Crystal & Symmetry & Functional & Result \\
\hline
Cd2HgSe2Te & P3m1, trigonal & LDA & conventional cell volume 175.3 Å³; number of atoms in the cell 6 \\
CoNi2Cu2 & I4/mmm & EAM (force field) & volume of the conventional unit cell 113.3 Å³; number of atoms in the cell 10 \\
Pt5Au & P4/mmm, tetragonal & GGA-PBEsol & unit cell volume (6 atoms) 92.08 Å³ \\
HP1-SiS2 & P21/c, monoclinic & r²SCAN+D4 & unit cell volume (12 atoms) 275.6 Å³; volume per atom 22.97 Å³ \\
InGaSe2 & R3m, rhombohedral & SevenNet-l3i5+D3(BJ) (machine-learned potential) & unit-cell volume (hexagonal axes) 322.9 Å³; number of formula units Z 3; volume per atom 26.91 Å³ \\
Pb3Ge11 & R3m, rhombohedral & r²SCAN & unit-cell volume (hexagonal axes, Z = 3) 1118 Å³ \\
Gd10S19 & P42/n, tetragonal & r²SCAN & volume of the unit cell (Z = 2) 1218 Å³ \\
NiAl5 & C2/m, monoclinic & GGA-PBEsol & unit cell volume 175.7 Å³; number of atoms in the cell 12; volume per atom 14.64 Å³ \\
Si2N2O & Cmc21 & GGA-PBEsol & volume of the unit cell 240.0 Å³; number of formula units Z 4; volume per atom 12.00 Å³ \\
LiHoW2O8 & P2/c, monoclinic & r²SCAN & cell volume 289.2 Å³; number of atoms in the cell 24 \\
Mg2ZnSb2 & Ibam, orthorhombic & PET-OMat-S (machine-learned potential) & cell volume V (Z = 4) 487.3 Å³ \\
BaSrTiSnO6 & Pmmm, orthorhombic & rigid-ion Morse (force field) & unit cell volume (Z = 1) 130.8 Å³ \\
Cd2AsBr & P3m1, trigonal & AM05 & volume of the conventional unit cell 125.2 Å³; number of atoms in the cell 4 \\
NbNi2 & Immm, orthorhombic & vdW-DF-C09 & unit-cell volume (6 atoms) 76.03 Å³; volume per atom 12.67 Å³ \\
Y3Ga & P4/mmm & r²SCAN & conventional cell volume (4 atoms) 113.6 Å³ \\
WO2Br & P4/mmm & PET-OMat-S (machine-learned potential) & cell volume (4 atoms) 80.70 Å³ \\